We ran r2SCAN meta-GGA on Ru2TaIn (Fm-3m) and found that its unit cell volume is 253.6 Å³ and its number of formula units Z is 4.

When AgIn3Ga2S4Se4 (P-4) is calculated with BLYP, the unit cell volume is 407.0 Å³ and the number of formula units Z is 1.

When Au2CdI4 (P-42m) is calculated with r2SCAN meta-GGA, the unit cell volume (Z = 1) is 259.6 Å³ and the volume per atom is 37.09 Å³.

When YScOS2 (P4/nmm) is calculated with MACE-MPA-0 (machine-learned potential), the unit cell volume is 191.5 Å³ and the number of formula units Z is 2.

When Y3CoAl3Si2 (P-62m) is calculated with DFT-LDA, the unit cell volume (9 atoms) is 160.5 Å³.

When Ag3CuAl2 (P3m1) is calculated with DFT (PBEsol), the unit cell volume is 93.59 Å³ and the number of formula units Z is 1.

When Ca2GaIO6 (R3) is calculated with HSE06 hybrid DFT, the unit cell volume (hexagonal axes, 30 atoms) is 451.3 Å³ and the volume per atom is 15.04 Å³.

We ran r2SCAN meta-GGA on SnSiP3 (Pnma) and found that its unit cell volume is 425.4 Å³, its number of atoms in the cell is 20 and its volume per atom is 21.27 Å³.